First-principles data

Crystal, Symmetry, Functional, r²SCAN bandgap Eg with SOC [eV]
trigonal AgBi4Te2, No. 164, r2SCAN with spin-orbit coupling, 0.00